First-principles data

Q: What does DFT-PBEsol give for Cs2RbScF6 (Fm-3m, #225)?
A: The calculated direct band gap is 6.708 eV.

Q: What does DFT-r2SCAN give for Ca2Pd2Pb (Fdd2, #43) (treated as non-magnetic)?
A: The ρ_calc is 7.02 g/cm³, the crystal binding energy relative to isolated atoms is 3.74 eV/atom and the DOS at the Fermi level is 0.18 per eV per atom.

Task: estimate the rev-vdW-DF2 result for Pd substituting for Hf in 1T-HfTe2 (1/9 substitution) (remark: doubtful: it includes the strain energy of another functional's geometry).
Answer: energy of substitution 2.41 eV

Q: What does DFT-r2SCAN give for Sc2AuSi2 (P4/mbm, #127)?
A: The EFG Vzz (Sc) is -2.62 ×10²¹ V/m², the EFG asymmetry parameter η at the Sc site is 0.53, the magnitude of e²qQ/h at the Sc site is 13.9 MHz, the highest-frequency Sc NQR line is 2.90 MHz and the EFG Vzz (Si) is -3.43 ×10²¹ V/m².

Task: estimate the DFT-r2SCAN result for FeRu4ZnGa2 (P4/mmm).
Answer: number of electrons in occupied 3d states per Fe atom 6.4, EF-referenced center of mass of the occupied Fe 3d partial DOS -3.48 eV, number of electrons in occupied 4d states per Ru atom 7.5, EF-referenced center of mass of the occupied Ru 4d partial DOS -2.25 eV, number of electrons in occupied 3d states per Zn atom 9.9 and EF-referenced center of mass of the occupied Zn 3d partial DOS -7.04 eV

Q: What does DFT-r2SCAN give for Nb3CSb (Cmcm, #63)?
A: The single-crystal elastic constant C11 is 247 GPa, the single-crystal elastic constant C12 is 115 GPa, the single-crystal elastic constant C13 is 134 GPa, the single-crystal elastic constant C22 is 192 GPa, the single-crystal elastic constant C23 is 164 GPa and the single-crystal elastic constant C33 is 356 GPa.

Q: What does DFT-r2SCAN give for a (010)-oriented MgCd2Hg2Te5 surface (Imm2, #44) (9.2-Å-thick slab)?
A: The surface energy σ is 0.23 J/m2.

Task: estimate the r2SCAN with HSE06 band edges result for Zn substituting for Sc in Sc2S3 (C2/m, #12) (4g site at (0, 0.33, 0), under growth conditions most favorable to the defect) (remark: further charges may be stable).
Answer: formation energy (EF = Eg/2) 1.16 eV

Q: What does r2SCAN with HSE06 band edges give for the Si vacancy in y-Y2Si2O7 (2e site (0.15, 0.25, 0.57))?
A: The number of unpaired electrons in the +3 charge state is 1, the number of unpaired electrons in the +2 charge state is 0.00, the number of unpaired electrons in the +1 charge state is 1, the number of unpaired electrons in the 0 charge state is 0.00, the number of unpaired electrons in the -2 charge state is 0.00 and the number of unpaired electrons in the -4 charge state is 0.00.

Q: What does r2SCAN+rVV10 give for GeAsTe3 (P2_1/m, #11)?
A: The rms vibrational amplitude of germanium along a single axis at T = 0 K is 0.051 angstrom, the rms vibrational amplitude of arsenic along a single axis at T = 0 K is 0.051 angstrom and the rms vibrational amplitude of tellurium along a single axis at T = 0 K is 0.042 angstrom.

Q: What does SCAN give for Mg2NiAg (Fm-3m)?
A: The enthalpy of formation is -0.16 eV/atom.

Q: What does DFT-r2SCAN give for a neutral Ba vacancy in yavapaiite-type BaGe(PO4)2 (C2/m) (Ba-rich)?
A: The E_f is 12.20 eV.

Q: What does DFT-r2SCAN give for the a-Ga0.8Zr0.2O0.97N0.42/4H-SiC heterojunction (remark: a learned potential made the glass)?
A: The dielectric layer mass density is 5.062 g/cm³ and the electronic dielectric constant of the gate insulator is 4.237.

Task: estimate the DFT-r2SCAN result for the (010) surface of Zr3InN (Cmcm) (ending in half a plane of In over 2 Zr).
Answer: In surface-atom displacement along the outward normal, referenced to the slab center -0.01 angstrom

Task: estimate the DFT-PBEsol result for CuAlSO (P2/m) (remark: doubtful: the cell and its end members may not have kept one structure).
Answer: ΔE_mix vs. R-3m CuAlO2 and R-3m CuAlS2 224.6 meV per atom

Q: What does r2SCAN+rVV10 give for CsPaSb2 (R-3m, #166)?
A: The DOS effective mass md* of the conduction band is 15 m0, the effective density of states in the conduction band at 300 K is 1.4e+21 per cm³, the gap to the next-higher conduction band is 0.03 eV, the hole effective mass is 1.3 m0, the density-of-states mass md* for holes is 7.6 m0 and the NV (300 K) is 5.2e+20 per cm³.